Simulation summary

formula	space group	case	method	remark	result
CaB5O8(OH)·H2O	P2_1/c, No. 14	v_O, 4e site (0.39, 0.67, 0.28)	r2SCAN+rVV10 with HSE06 band edges	further charges may be stable	transition level ε(0/2+) measured from the VBM 1.72 eV; transition level ε(0/2+) measured down from the CBM 5.61 eV
rutile SnO2	P42/mnm	Ta on Sn's site next to Zn on Sn's site	r2SCAN	-	transition level ε(0/+) measured from the VBM -0.42 eV; transition level ε(-/0) measured from the VBM 0.16 eV
SrGaTaO5	C2/c, No. 15	W_Ta	HSE06	-	transition level ε(0/+) measured from the VBM 3.67 eV; transition level ε(0/+) measured down from the CBM 1.56 eV; transition level ε(-/0) measured from the VBM 4.39 eV; transition level ε(-/0) measured down from the CBM 0.84 eV; transition level ε(2-/-) measured from the VBM 5.18 eV; transition level ε(2-/-) measured down from the CBM 0.04 eV
Hf2N2Se	P63/mmc	F on Se's site	DD-RSH-CAM	-	transition level ε(0/+) measured from the VBM 1.54 eV; transition level ε(0/+) measured down from the CBM 0.01 eV
IGZO	P2/m, No. 10	Ga_Zn–H_i pair, atomically ordered alloy	r2SCAN	at or just beyond a band edge in HSE06	transition level ε(0/2+) measured from the VBM 2.12 eV
M'-type lutetium tantalate	-	v_Ta	r2SCAN with HSE06 band edges	further charges may be stable	transition level ε(-/0) measured from the VBM 2.15 eV; transition level ε(-/0) measured down from the CBM 3.61 eV; transition level ε(5-/-) measured from the VBM 2.66 eV; transition level ε(5-/-) measured down from the CBM 3.09 eV
Ga2O3 glass	-	N_O, avg. over sites	r2SCAN	the same calculation in HSE06 failed its lab check; a learned potential made the glass	transition level ε(0/+) measured from the VBM 0.80 eV; transition level ε(-/0) measured from the VBM 1.13 eV; transition level ε(-/+) measured from the VBM 0.97 eV
sperrylite (platinum diarsenide)	-	v_As	r2SCAN with HSE06 band edges	further charges may be stable	transition level ε(-/0) measured from the VBM 0.46 eV; transition level ε(-/0) measured down from the CBM 0.15 eV